Calculated properties

Calculations on trigonal Sr3Fe2PbO9 (space group P-3m1) with mBEEF (remark: another spin order may be lower) yield a total spin moment per formula unit of 8.00 μB.
With r2SCAN+rVV10, we obtain for monoclinic KCrP2Se5S2 (space group C2) a net moment of 0.00 μB per formula unit.
With DFT-r2SCAN, we obtain for BN (space group P-6m2) a magnetic moment of 0.00 μB/formula unit.
With r2SCAN+rVV10, we obtain for SnGe (space group F-43m) a net magnetic moment of 0.00 μB/formula unit.
Calculations on trigonal Cs2Ba2Mn3TeO12 (space group P-3m1) with r2SCAN+U yield a net moment of 0.00 μB/formula unit.
Calculations on orthorhombic Zr2Pt2BeSi (space group Pmc21) with DFT-r2SCAN yield a net magnetic moment per formula unit of 0.00 μB.
Calculations on cubic Co4FeNi3 (space group Im-3m) with DFT-HSE06 (remark: another spin order may be lower) yield a net moment per formula unit of 13.85 μB.
Calculations on trigonal CdSe (cadmium selenide) (space group P3221) with r2SCAN+rVV10 yield a net magnetic moment of 0.00 μB per formula unit.